Crystal, Symmetry, Theory, Result
EuCuC2O6, C2/c, DFT (r2SCAN), cell volume 450.4 Å³; number of formula units Z 4
Zn2HgMg2Se5, R3m, hybrid DFT (HSE06), unit cell volume (hexagonal axes) 769.5 Å³; number of formula units Z 3
BiNaS2, C2/c, r²SCAN+rVV10, unit cell volume 1127 Å³; number of atoms in the cell 48
D019 Co3W, -, optPBE-vdW, unit cell volume (Z = 2) 93.04 Å³; volume per atom 11.63 Å³